DFT results

With r²SCAN+rVV10, we obtain for SrRhSb in P21/c a Bader partial charge averaged over Sr sites of 1.39 e, a Bader partial charge averaged over Rh sites of -0.97 e and a Bader partial charge averaged over Sb sites of -0.42 e.

Calculations on tetragonal perovskite VPbO3 with r²SCAN+U yield a minimum optical vibrational frequency of 131 cm^-1.

With r²SCAN, we obtain for BaSrHf2O6 in I-42m (remark: signs depend on the cell's orientation) a NLO coefficient d14 of -0.56 pm/V.

With HSE06, we obtain for PtZrGe in P63mc, No. 186 a lowest zone-centre optic mode frequency (negative when imaginary) of 82.04 cm^-1.

Calculations on Be3N2 in P63/mmc, No. 194 (+2.4% biaxial strain in the (0001) plane) with LDA yield a lowest zone-centre optic mode frequency (negative when imaginary) of 174.3 cm^-1.

With r²SCAN with HSE06 band edges, we obtain for a Ba vacancy in Ta3Ba2CsO10 in P4/mmm, No. 123 (in the growth that favours it most) an energy of formation for net charge +1 with the electron chemical potential at the VBM of 2.74 eV and an energy of formation for net charge -2 with the electron chemical potential at the VBM of 5.52 eV.

With r²SCAN+U, we obtain for Ti5Fe11O24 in P1, No. 1 a maximum atomic magnetic moment μ_max of 3.92 μB, a spontaneous magnetization of 0.56 T and an energy of the lowest non-ferromagnetic order relative to the ferromagnetic state of -91 meV per magnetic atom.

With r²SCAN, we obtain for SrNi4Si4 in P42/nmc a Ni–Si nearest-neighbor distance of 2.30 Å and a Sr–Si nearest-neighbor distance of 3.07 Å.

With r²SCAN, we obtain for Sr2ZrNb4O9 in P4/mmm a G of 107 GPa and an elastic modulus (E) of 271 GPa.

Calculations on a Zn vacancy in ZnDy2S4 in Pnma, No. 62 (in the growth that favours it most) with r²SCAN with HSE06 band edges yield an energy of formation for net charge -2 with the electron chemical potential at the VBM of 4.03 eV.

With r²SCAN, we obtain for NH4NaLi2Lu3Be2F17 in R3, No. 146 a ΔHf of -3.22 eV per atom.

Calculations on ZnCdGe2P4 in I-4, No. 82 with r²SCAN yield a r.m.s. amplitude of thermal vibration of P along the c-axis at T = 298 K of 0.086 Å and a 298 K rms displacement ⟨u_⊥c²⟩^(1/2) of phosphorus atoms of 0.085 Å.

With r²SCAN, we obtain for Sn2Ni5Au in I4/mmm, No. 139 an atomic volume of 13.6 Å^3/atom.

Calculations on Zn2Mg3Te5 in I-4m2, No. 119 with M05-2X yield a computed smallest direct gap of 4.834 eV.

Calculations on BaBiCuF7 in P-1 with r²SCAN (remark: the magnetic order is undecided) yield a maximum atomic magnetic moment μ_max of 0.77 μB, a spontaneous magnetization of 0.08 T and an energy of the lowest non-ferromagnetic order relative to the ferromagnetic state of 0.0 meV per magnetic atom.

With r²SCAN, we obtain for Ga3Cu2Hf2 (112) in Cmcm, No. 63 an Ead (intact H2O, r2SCAN) of -1.12 eV.